Task: estimate the DFT-PBEsol result for K$_{2}$Pt (Fm-3m).
Answer: volume 34.6 Å^3/atom